First-principles data

PET-OMat-S (machine-learned potential) gives Al2Ga2N2PSb in Amm2 a cell volume of 273.7 Å³ and a number of atoms in the cell of 16.
r2SCANh gives NaAcMg4Zn12N12 in R3, no. 146 a cell volume (hexagonal axes) of 1066 Å³ and a number of atoms in the cell of 90.
r2SCAN meta-GGA gives VNi3Be4 in P4/mmm a cell volume of 75.20 Å³ and a number of atoms in the cell of 8.
DFT-LDA predicts that NbVW2 in P4/mmm, no. 123 has a cell volume of 59.90 Å³ and a number of formula units Z of 1.
rev-vdW-DF2 predicts that SnHgSe2 in R3m, no. 160 has a cell volume (hexagonal axes) of 368.8 Å³ and a number of formula units Z of 3.
r2SCAN+rVV10 predicts that VNi5 in F-43m, no. 216 has a cell volume of 262.6 Å³, a number of formula units Z of 4 and a volume per atom of 10.94 Å³.
PBE+D3 gives magnesium (Mg) in R-3m, no. 166 a cell volume (hexagonal axes, 9 atoms) of 205.2 Å³.
MACE-MPA-0 (machine-learned potential) predicts that SrPbRu2O6 in Imm2, no. 44 has a cell volume (20 atoms) of 254.2 Å³ and a volume per atom of 12.71 Å³.